Calculated properties

According to BEEF-vdW, Pd2AgZn (Fm-3m) (at p = 16 GPa) has a lowest zone-center optical phonon frequency (negative if imaginary) of 166.8 cm-1. According to PET-OMat-S (machine-learned potential), ZrNbTi2N4 (Pmm2) has a lowest zone-center optical phonon frequency (negative if imaginary) of 169.6 cm-1. At the DFT (PBEsol) level, Sc2GaP (Cmcm) (-1% (001) biaxial strain) shows a lowest zone-center optical phonon frequency (negative if imaginary) of 78.58 cm-1. At the DFT (PBEsol) level, Mo2W5 (R-3m) (lattice fixed to that of Ta2W5) shows a lowest zone-center optical phonon frequency (negative if imaginary) of 134.8 cm-1. According to DFT (PBEsol), WC2 (R-3m) (lattice fixed to that of WB2) has a lowest zone-center optical phonon frequency (negative if imaginary) of -856.5 cm-1. According to DFT (PBEsol), ZrNb3C4 (Pm-3m) has a lowest zone-center optical phonon frequency (negative if imaginary) of 207.9 cm-1. According to HISS+SOC, Mo2N (R-3m) (at p = 8 GPa) has a lowest zone-center optical phonon frequency (negative if imaginary) of 131.3 cm-1. At the DFT (PBEsol) level, La5Si (Cmmm) shows a lowest zone-center optical phonon frequency (negative if imaginary) of 35.11 cm-1. According to SevenNet-0 (machine-learned potential), ZnNi2In (P63/mmc) has a lowest zone-center optical phonon frequency (negative if imaginary) of 70.59 cm-1. At the r2SCAN meta-GGA level, VMoSi3Ge (Cm) (+4.5% biaxial strain in the (100) plane, other dimensions held) shows a lowest zone-center optical phonon frequency (negative if imaginary) of 146.4 cm-1. At the r2SCAN meta-GGA level, BaSrCa2Sb2O (I4mm) (-3.6% biaxial strain in the (001) plane) shows a lowest zone-center optical phonon frequency (negative if imaginary) of 64.71 cm-1. According to HSE06 hybrid DFT, TiNb2Al9 (Fmmm) has a lowest zone-center optical phonon frequency (negative if imaginary) of 133.0 cm-1.